Computed values

PET-OMat-S (machine-learned potential) predicts that niobium gallium carbide (Nb2GaC) in No. 160 has a lowest optical phonon at the zone centre (negative if imaginary) of 118.3 cm⁻¹.
PBEsol gives FrCdCl3 in P63/mmc a lowest optical phonon at the zone centre (negative if imaginary) of 20.56 cm⁻¹, a mean electronic relative permittivity of 3.172, a long-wavelength refractive index (mean over directions) of 1.781 and a birefringence (extraordinary less ordinary index) of 0.058.